Computed values

Q: What does r²SCAN give for TiO2 [Pnma]?
A: The cell volume (Z = 4) is 198.8 Å³ and the volume per atom is 16.56 Å³.

Task: estimate the PET-OMat-S (machine-learned potential) result for HgS [Pmmn].
Answer: cell volume (12 atoms) 356.9 Å³

Q: What does PET-OMAD-S (machine-learned potential) give for In5P4As [Cm, monoclinic]?
A: The cell volume is 518.9 Å³ and the number of formula units Z is 2.

Task: estimate the r²SCAN result for lanthanum copper oxide (La3CuO6) [P2/m, monoclinic].
Answer: cell volume 148.6 Å³ and number of atoms in the cell 10

Q: What does GGA-PBEsol give for Hg7InS6Cl5 [P-1, triclinic]?
A: The cell volume is 960.3 Å³ and the number of formula units Z is 2.

Task: estimate the GGA-PBEsol result for intermetallic MnFe3 [Pm-3m, cubic] (remark: doubtful).
Answer: cell volume (Z = 1) 39.86 Å³

Task: estimate the SevenNet-l3i5+D3(BJ) (machine-learned potential) result for BaLi2GeSSe3 [P1, triclinic].
Answer: cell volume (Z = 1) 194.5 Å³

Q: What does GGA-PBE give for lithium rhodium nickel silicide (Li2Rh2NiSi2) [Pbam, orthorhombic]?
A: The cell volume is 189.3 Å³ and the number of atoms in the cell is 14.

Q: What does HSE give for Fr4RbBr5 [Immm]?
A: The cell volume is 1014 Å³ and the number of atoms in the cell is 20.

Q: What does r2SCAN+rVV10 give for Mg3TiSe5 [P21/m]?
A: The cell volume (72 atoms) is 1529 Å³ and the volume per atom is 21.23 Å³.

Task: estimate the DFT-LDA result for tin germanide (SnGe5) [Imm2, orthorhombic].
Answer: cell volume 282.7 Å³ and number of atoms in the cell 12

Task: estimate the r²SCAN result for BiCdS2Cl [Pnma].
Answer: cell volume (Z = 4) 483.2 Å³

Q: What does HSE give for calcium hafnium nitride (Ca4HfN4) [P-1, triclinic]?
A: The cell volume (18 atoms) is 302.4 Å³ and the volume per atom is 16.80 Å³.

Task: estimate the GGA-PBEsol result for BaHf2As2 [I4/mmm].
Answer: cell volume 247.7 Å³ and number of formula units Z 2

Task: estimate the optB88-vdW result for HfCo6Si2Ge4 [P-6m2, hexagonal].
Answer: cell volume (Z = 1) 168.1 Å³ and volume per atom 12.93 Å³

Task: estimate the GGA-PBEsol result for scandium lutetium oxide (ScLuO3) [P-3m1, trigonal].
Answer: cell volume 115.3 Å³ and number of formula units Z 2

Q: What does optB88-vdW give for potassium zinc tin selenide (K2ZnSn2Se6) [P4/ncc, tetragonal]?
A: The cell volume (Z = 4) is 1330 Å³.

Task: estimate the PBE+D3(BJ) result for 1T-titanium diselenide.
Answer: cell volume (Z = 1) 61.59 Å³

Task: estimate the GGA-PBEsol result for sodium neptunium oxide (Na4NpO5) [I4/m, tetragonal].
Answer: cell volume 260.1 Å³, number of formula units Z 2 and volume per atom 13.00 Å³

Task: estimate the rVV10 result for intermetallic TaZn2 [I4/mmm, tetragonal].
Answer: cell volume (6 atoms) 94.96 Å³ and volume per atom 15.83 Å³

Task: estimate the r2SCAN+rVV10 result for intermetallic NbRh2 [Cmcm, orthorhombic].
Answer: cell volume 178.3 Å³ and number of atoms in the cell 12

Q: What does r²SCAN give for niobium molybdenum silicide (Nb4MoSi3) [I4/mcm, tetragonal]?
A: The cell volume (Z = 4) is 499.5 Å³.

Q: What does r²SCAN give for calcium silicofluoride [Fm-3m, cubic]?
A: The cell volume is 487.0 Å³ and the number of atoms in the cell is 32.

Q: What does r2SCAN+rVV10 give for ordered GaSb0.5P0.5 [R3m, rhombohedral]?
A: The cell volume (hexagonal axes) is 289.7 Å³, the number of atoms in the cell is 12 and the volume per atom is 24.14 Å³.

Task: estimate the rev-vdW-DF2 result for germanium ditelluride [I-42d, tetragonal].
Answer: cell volume (12 atoms) 394.2 Å³

Task: estimate the r2SCAN+U result for titanium tantalum oxide (TiTaO4) [P-1, triclinic].
Answer: cell volume 411.5 Å³ and number of formula units Z 6

Q: What does r²SCAN give for intermetallic ZrIn3 [Pm-3m, cubic]?
A: The cell volume is 89.64 Å³ and the number of atoms in the cell is 4.

Task: estimate the DFT-LDA result for Pb2ZrTiO6 [Pmm2].
Answer: cell volume (10 atoms) 132.0 Å³

Q: What does r²SCAN give for intermetallic Hf3In2Ga [Cmmm, orthorhombic]?
A: The cell volume (Z = 2) is 243.2 Å³.

Q: What does r2SCAN+rVV10 give for thallium silver titanium selenide (TlAg3TiSe4) [P-43m, cubic]?
A: The cell volume is 253.1 Å³ and the number of formula units Z is 1.

Task: estimate the PBE0 result for molybdenum tribromide [Pmmn, orthorhombic].
Answer: cell volume (Z = 4) 599.4 Å³ and volume per atom 37.46 Å³

Task: estimate the SevenNet-l3i5 (machine-learned potential) result for Ti7Mo6 [R-3m].
Answer: cell volume (hexagonal axes, 39 atoms) 662.5 Å³